First-principles data

According to r2SCAN meta-GGA, InSbSnS (space group R3m) has a unit cell volume (hexagonal axes, Z = 3) of 370.3 Å³.

According to rVV10, Ti4S5Te3 (space group P3m1, trigonal) has a unit cell volume of 275.3 Å³ and a number of formula units Z of 1.

According to r2SCAN+rVV10, Cs2Li2BaBr6 (space group C2/m, monoclinic) has a unit cell volume of 848.5 Å³ and a number of atoms in the cell of 22.

At the HSE06 hybrid DFT level, Rb12SiTe3F10 (space group Im-3m) shows a unit cell volume of 1403 Å³ and a number of atoms in the cell of 52.

According to r2SCAN+SOC, W3Si4 (space group I4/mmm, tetragonal) has a cell volume (Z = 2) of 192.3 Å³.

At the HISS level, Cr3W6Re2 (space group C2/m, monoclinic) shows a cell volume V of 318.2 Å³ and a number of formula units Z of 2.

According to DFT (PBEsol), SrLaFeSnO6 (space group Pc, monoclinic) (remark: not the ground state) has a conventional cell volume of 253.6 Å³, a number of formula units Z of 2 and a volume per atom of 12.68 Å³.

At the DFT (PBEsol) level, RbKSb2F8 (space group C2, monoclinic) shows a unit cell volume of 451.3 Å³ and a number of formula units Z of 2.

According to HSE06 hybrid DFT, Fr2Mn2BrCl5 (space group Amm2) (remark: not the ground state) has a volume of the conventional unit cell of 639.1 Å³ and a number of formula units Z of 2.

At the PET-OMAD-S (machine-learned potential) level, ZrSi2O6 (space group P-31m, trigonal) shows a volume of the conventional unit cell (9 atoms) of 84.85 Å³.

According to r2SCAN+U, SrY2NiO5 (space group Pbcm) has a conventional cell volume of 506.2 Å³ and a number of atoms in the cell of 36.

According to r2SCAN meta-GGA, La2Ni4CuSi3 (space group P-4m2, tetragonal) has a conventional cell volume (Z = 1) of 160.8 Å³.